formula, symmetry, functional, remark, result
NiCu4In, "P6/mmm, No. 191", r²SCAN, -, unit cell volume (6 atoms) 77.28 Å³
CoNiAs2, P-3m1, vdW-DF2, -, volume of the conventional unit cell (4 atoms) 63.05 Å³; volume per atom 15.76 Å³
BeTe, F-43m, GFN1-xTB (tight binding), -, unit cell volume 171.4 Å³; number of formula units Z 4
AuSnSb, "F-43m, No. 216", OFR2, -, unit cell volume 306.1 Å³; number of formula units Z 4
Mg2CoBiO6, Cmcm, PBE+U, -, volume of the conventional unit cell 528.4 Å³; number of formula units Z 4
SrCoRuO3(O2), "P21/c, No. 14", r2SCAN+U, -, cell volume V (Z = 4) 395.2 Å³
SbTeCl, P63mc, PET-OMAD-S+D3(BJ) (machine-learned potential), -, conventional cell volume (6 atoms) 172.0 Å³
ordered Ga0.5Sc0.5N, "R-3m, No. 166", GGA-PBEsol, -, unit cell volume (hexagonal axes) 123.6 Å³; number of atoms in the cell 12
SrNbNO2, I4cm, HSE, -, cell volume V (Z = 4) 266.8 Å³
Mg2HgSe3, Cmc21, r2SCAN+rVV10, -, unit cell volume 645.8 Å³; number of formula units Z 4
LaSeF (lanthanum fluoroselenide), "Cmcm, No. 63", r2SCAN+D3(BJ)-ATM, -, cell volume (12 atoms) 316.6 Å³
LiAgC2, "P-6m2, No. 187", GGA-PBEsol, -, cell volume V 64.27 Å³; number of formula units Z 1
Si2Ge3C, Imm2, SevenNet-l3i5 (machine-learned potential), doubtful: it relaxed to a cell whose proportions differ from the given one's by over 8%, volume of the unit cell 218.0 Å³; number of atoms in the cell 12
TaNbW, "Fmm2, No. 42", r²SCAN, -, unit cell volume (12 atoms) 206.4 Å³
Cs4GaAlBi4, "P21/m, No. 11", r²SCAN, -, unit-cell volume 924.2 Å³; number of formula units Z 2
Ga2Al2PN3, "I-42m, No. 121", PET-OMat-S (machine-learned potential), -, unit cell volume (32 atoms) 424.2 Å³
SrCa5V4O14, "Amm2, No. 38", PET-OMAD-S (machine-learned potential), -, unit cell volume (48 atoms) 544.6 Å³
BaLaS2F, P4/nmm, r²SCAN, -, unit cell volume (Z = 2) 260.9 Å³; volume per atom 26.09 Å³
ScMo, "Pm-3m, No. 221", r2SCAN+rVV10, -, unit-cell volume 37.08 Å³; number of formula units Z 1; volume per atom 18.54 Å³
cubic lead hafnium oxide, "Pm-3m, No. 221", PET-MAD-S 1.6 (machine-learned potential), -, cell volume (5 atoms) 70.41 Å³
Ta3VO10, Amm2, AM05, -, unit-cell volume (Z = 2) 461.0 Å³; volume per atom 16.46 Å³
GeSc4Te7, "P-3m1, No. 164", rVV10, -, cell volume V 363.7 Å³; number of formula units Z 1
BaPtIn2, "P21/m, No. 11", SevenNet-l3i5 (machine-learned potential), -, unit cell volume (8 atoms) 225.1 Å³
NbRh5, "Cmmm, No. 65", r²SCAN, -, volume of the unit cell (Z = 2) 171.1 Å³